Computed values

With r²SCAN+rVV10, we obtain for TlGaF6 (R-3, rhombohedral) a net magnetic moment of 0.00 μB/atom. With r²SCAN+rVV10, we obtain for non-crystalline 51HfO2–27TiO2–22SiO2 (mol%) (remark: a learned potential made the glass; this method failed its lab check; its conductivities tend to be low) a Allen-Feldman thermal conductivity at 300 K of 0.749 W/(m K) and a thermal diffusivity at 300 K of 0.312 mm²/s.